We ran MACE-MPA-0 (machine-learned potential) on NaTlTeSe4 (Cm, No. 8) and found that its cell volume is 427.0 Å³ and its number of formula units Z is 2.
When intermetallic Ru4CoAu4 (I4/mmm, No. 139) is calculated with PBEsol, the cell volume is 265.3 Å³, the number of atoms in the cell is 18 and the volume per atom is 14.74 Å³.
When Li8CuN3 (P6/mmm) is calculated with r²SCAN+rVV10, the cell volume (Z = 1) is 127.3 Å³ and the volume per atom is 10.61 Å³.
We ran r2SCAN on BaCaGdSbO6 (C2/c, No. 15) and found that its cell volume (Z = 4) is 578.4 Å³.
We ran r2SCAN on BaCO3 (R3m) and found that its cell volume (hexagonal axes, Z = 3) is 223.8 Å³.
We ran r²SCAN+rVV10 on KAlTe2 (I4/mcm) and found that its cell volume is 509.0 Å³, its number of formula units Z is 4 and its volume per atom is 31.81 Å³.
We ran SevenNet-0 (machine-learned potential) on Mg4Rh2CoAu (R-3m) and found that its cell volume (hexagonal axes, 24 atoms) is 370.9 Å³ and its volume per atom is 15.45 Å³.
We ran rVV10 on Lu2BiSbO6 (R3) and found that its cell volume (hexagonal axes, 30 atoms) is 471.4 Å³ and its volume per atom is 15.71 Å³.
When UAsS (P4/nmm, No. 129) is calculated with PBEsol, the cell volume is 114.5 Å³ and the number of formula units Z is 2.
When Sb2OS2 (P4/nmm) is calculated with MACE-MPA-0+D3(BJ) (machine-learned potential), the cell volume (10 atoms) is 197.5 Å³.
When Nb2Pt2GeSi (Pmc21) is calculated with PET-OMat-S (machine-learned potential), the cell volume is 190.5 Å³ and the number of formula units Z is 2.
We ran LDA on Zn4Se3Te (Cm, No. 8) and found that its cell volume is 364.0 Å³, its number of formula units Z is 2 and its volume per atom is 22.75 Å³.